When GaNi₂YSi in P4/nmm is calculated with r²SCAN, the unit cell volume is 152.8 Å³, the number of formula units Z is 2 and the volume per atom is 15.28 Å³.
We ran r2SCAN+rVV10 on V₂WHf₂Se₁₀ in P3̄m1 and found that its unit-cell volume (Z = 1) is 336.1 Å³.
When In₄NAsSb₂ in R3m is calculated with rev-vdW-DF2, the unit cell volume (hexagonal axes) is 704.9 Å³ and the number of atoms in the cell is 24.
We ran SevenNet-0 (machine-learned potential) on Ag₃Y₂ in I4/mmm and found that its volume of the conventional unit cell is 228.3 Å³ and its number of atoms in the cell is 10.